Simulation summary

## LaYbIn4 (P-6m2)
DFT (PBE) results
net moment: 0.00 μB/formula unit

## Y3Ga5O12 (Ia-3d)
DFT (PBEsol) results
magnetic moment: 0.00 μB per formula unit

## Zr5Pb3As (P63/mcm)
r2SCAN meta-GGA results
total magnetic moment: 0.00 μB per formula unit

## Cs3KAg4 (Pm-3m)
DFT (PBE) results
net magnetic moment: 0.00 μB/formula unit

## UNiSn5 (P4/mmm)
PBEsol+SOC results
remark: another spin order may be lower
magnetic moment: 1.83 μB per formula unit

## SnF2 (Ama2)
r2SCAN meta-GGA results
total magnetic moment: 0.00 μB per formula unit

## GdScSi2 (Pmmn)
DFT (PBE) results
total magnetic moment: 0.00 μB/formula unit

## MnNpF6 (Fm-3m)
r²SCAN+U results
total magnetic moment: 0.00 μB/formula unit

## SnGe2As3 (Cm)
optB86b-vdW results
net moment per formula unit: 0.00 μB

## CaNi2O2 (I41/amd)
r2SCAN meta-GGA results
total spin moment per formula unit: 2.0 μB

## ZnCo2O3 (Cc)
r2SCAN meta-GGA results
total magnetic moment: 0.00 μB per formula unit

## EuAuSn2 (Cmcm)
PBE+U results
magnetic moment per formula unit: 0.00 μB

## Co6BSnPb (F-43m)
BEEF-vdW results
remark: another spin order may be lower
total magnetic moment per formula unit: 3.24 μB

## MnCoSi (Pnma)
DFT-LDA results
total magnetic moment: 3.40 μB per formula unit

## NaFeAs (P4/nmm)
r2SCAN meta-GGA results
total magnetic moment: 0.00 μB per formula unit

## Ba2InTaO6 (Fm-3m)
r²SCAN+rVV10 results
magnetic moment: 0.00 μB/formula unit

## Fe4In2O9 (R-3c)
r²SCAN+U results
magnetic moment per formula unit: 0.00 μB

## CoNi3Pt2 (C2/m)
r2SCAN meta-GGA results
magnetic moment: 5.02 μB/formula unit

## La2ThScNi3Cu (Pmm2)
r2SCAN meta-GGA results
total magnetic moment: 0.00 μB/formula unit

## TiPd3Si3 (P63/mmc)
r2SCAN meta-GGA results
magnetic moment: 0.00 μB per formula unit

## RuCoPdNi (Pmmm)
DFT (PBE) results
remark: another spin order may be lower
net magnetic moment per f.u.: 4.21 Bohr magnetons

## Sr4Sn3VO12 (Fmmm)
r²SCAN+U results
net moment per formula unit: 1.0 μB

## ThHf3O8 (P1)
r2SCAN meta-GGA results
total spin moment: 0.00 μB per formula unit

## L21 ScNi2Al
r2SCAN meta-GGA results
total magnetic moment: 0.00 μB per formula unit